Crystal	Space group	Case	Theory	Remark	Result	lab value
Ba3Ge4	Immm	-	r2SCAN+rVV10	-	net magnetic moment 0.00 μB/atom	-
RbKVSeS2	C2/m	-	r2SCAN+rVV10	-	nearest neighbours (V–S) 2.14 Å; nearest neighbours (V–Se) 2.29 Å; nearest neighbours (K–S) 3.19 Å; nearest neighbours (Rb–S) 3.36 Å	-
chalcopyrite copper indium diselenide	I-42d	-	HSE06 with spin–orbit coupling	-	electron mass in the lightest direction 0.084 m_e; electron mass in the heaviest direction 0.094 m_e; electron density of states mass 0.080 m_e; effective density of conduction states at 300 K 5.7e+17 per cm³; hole mass 0.73 m_e; hole mass in the lightest direction 0.72 m_e	electron mass = 0.09 m_e (chalcopyrite, 300 K, Faraday effect), hole mass = 0.71 m_e (chalcopyrite, 300 K)
hcp aluminum	P6_3/mmc	-	WC	-	density of states within about 0.4 eV of the Fermi level 0.417 states/eV per atom	-
interface between V(110) and Y2SiO5(001) (X2 oxyorthosilicate type)	-	-	r2SCAN+rVV10	this method failed a lab check: a work of adhesion's change between two substrates	work of separation 1.64 J/m²; work of adhesion (at most twice the metal's surface energy) 1.64 J/m²; contact angle 116 degrees	-
Mg2Cu2In	C2/m	-	r2SCAN	-	interband ε2 (3 eV) 11; interband ε2 (5 eV) 3.3	-
NaSr3OsO6	R-3c	-	r2SCAN	-	energy above hull 0.0 meV/atom; cohesive energy 5.31 eV/atom; density 6.11 g/cm³; formation energy with spin-orbit coupling -2.440 eV/atom	-
MgSeO3	Pnma	Mg migration by the vacancy mechanism, charge: 2, path: the easiest that leads in all three directions	r2SCAN on a learned potential's paths	-	migration barrier in all three directions 2.29 eV	-
Ca5Nb4O15	P-3m1	holes	r2SCAN with spin–orbit coupling	-	Seebeck coefficient at 600 K (doping 1e+18 per cm³) 803 μV/K; Seebeck coefficient at 600 K (doping 1e+19 per cm³) 605 μV/K; Seebeck coefficient at 600 K (doping 1e+20 per cm³) 408 μV/K; Seebeck coefficient at 600 K (doping 1e+21 per cm³) 221 μV/K	-
AuCuSc2Te4	I-42m	-	PET-OMAD-S+D3(BJ) (machine-learned potential)	-	lowest optical phonon at the zone centre (negative if imaginary) -29.67 cm⁻¹	-
Zr3AlN	Cmcm	-	r2SCAN	-	mean linear thermal expansion (1000 K) 7.6 ppm/K; mean linear thermal expansion (1300 K) 7.7 ppm/K	-
AgHg2GaTe4	I-42m	-	HSE06+D3	-	formation energy -0.25 eV/atom	-
HfZrGe2Sb2	P4mm	-	r2SCAN	-	colour CIELAB (L*) 76; colour CIELAB (a*) 1; colour CIELAB (b*) -2; colour CIELAB (C*) 2	-
Ba6O5F	C2/m	-	r2SCAN	-	width of hyperbolic range 0.00 eV; mean interband ε2 from 800 to 2500 nm 0.19	-
alpha-quartz SiO2	P3221	B on Si's site next to Ga on Si's site	PBE0	-	binding energy (positive if they attract) (B_Si(0) + Ga_Si(-1) → B_Si–Ga_Si(-1)) 0.75 eV; binding energy (positive if they attract) (B_Si(-1) + Ga_Si(-1) → B_Si–Ga_Si(-2)) -0.99 eV	-
(C8H14N2)Cl2	P-1	-	r2SCAN+rVV10	-	energy above hull 112 meV/atom; cohesive energy 4.39 eV/atom; density 1.47 g/cm³	-